DFT results

r2SCAN meta-GGA gives intermetallic Ba3Au (P3112, trigonal) a conventional cell volume of 653.3 Å³, a number of atoms in the cell of 12 and a volume per atom of 54.44 Å³.
MS2 predicts that intermetallic LaCu2 (P6/mmm, hexagonal) has a cell volume of 60.49 Å³ and a number of atoms in the cell of 3.
r2SCAN meta-GGA gives Ti3Ta2NbMo3Al3 (Cmm2, orthorhombic) a cell volume (24 atoms) of 393.1 Å³ and a volume per atom of 16.38 Å³.
OFR2 gives CaCl2-type CaBr2 (Pnnm, orthorhombic) a cell volume V (6 atoms) of 189.2 Å³ and a volume per atom of 31.54 Å³.
GGA-PBE gives TaOSe (Pmn21, orthorhombic) a unit-cell volume of 103.9 Å³ and a number of formula units Z of 2.
GGA-PBEsol gives chalcopyrite ZnGeP2 (I-42d) a unit cell volume of 316.4 Å³, a number of atoms in the cell of 16 and a volume per atom of 19.78 Å³.
r²SCAN+rVV10 predicts that the cesium manganese phosphide CsMnP (P4/nmm, tetragonal) has a unit cell volume (6 atoms) of 157.9 Å³.
r2SCAN meta-GGA predicts that InAl7N2Sb6 (Pmm2) (remark: doubtful: it relaxed to a cell whose proportions differ from the given one's by over 8%) has a unit-cell volume of 383.2 Å³ and a number of formula units Z of 1.
PET-OMat-S (machine-learned potential) gives the nickel tungsten antimonide Ni2WSb (Fm-3m, cubic) a conventional cell volume (Z = 4) of 231.9 Å³ and a volume per atom of 14.49 Å³.
r2SCAN meta-GGA predicts that CdHgZn2Se4 (I-4) has a unit-cell volume (16 atoms) of 411.4 Å³.
GGA-PBE predicts that rock-salt SnTe (Fm-3m, cubic) has a unit-cell volume (Z = 4) of 263.7 Å³.
GFN1-xTB (tight binding) gives GaAl2As3 (P31m) a unit cell volume (12 atoms) of 268.9 Å³ and a volume per atom of 22.41 Å³.
GGA-PBE gives WZ InP a unit cell volume (Z = 2) of 105.8 Å³.
r²SCAN+U gives the samarium molybdenum oxide Sm7Mo7O30 (R-3, rhombohedral) a volume of the conventional unit cell (hexagonal axes) of 1638 Å³ and a number of formula units Z of 3.
r2SCAN meta-GGA predicts that MnCo2As (Fm-3m) has a conventional cell volume (Z = 4) of 188.8 Å³.
MACE-MPA-0 (machine-learned potential) gives Au7Ag2In2 (Immm) a volume of the unit cell (Z = 2) of 432.5 Å³.
r²SCAN-L gives intermetallic LiCu6In (P-6m2, hexagonal) a unit cell volume (8 atoms) of 105.6 Å³ and a volume per atom of 13.19 Å³.
GGA-PBEsol predicts that intermetallic AuCu3Zn4 (P4/mmm, tetragonal) has a volume of the conventional unit cell (8 atoms) of 104.8 Å³ and a volume per atom of 13.11 Å³.
r²SCAN+SOC predicts that WS2O (P6/mmm, hexagonal) has a unit-cell volume (12 atoms) of 271.9 Å³.
DFT-LDA gives HfInN2 (P4/mmm) a unit cell volume of 47.44 Å³ and a number of formula units Z of 1.
r2SCAN meta-GGA gives Hf2MoTi2N5 (Imm2) a conventional cell volume (Z = 2) of 209.9 Å³.
GGA-PBEsol gives intermetallic MnFe3Pt2Pd2 (Pmmm, orthorhombic) a unit cell volume (8 atoms) of 108.0 Å³.
N12 predicts that SnGePAs (R3m, rhombohedral) has a unit cell volume (hexagonal axes) of 288.6 Å³ and a number of formula units Z of 3.
r2SCAN meta-GGA gives intermetallic LaMgGa (P-62m, hexagonal) a unit cell volume of 230.5 Å³ and a number of atoms in the cell of 9.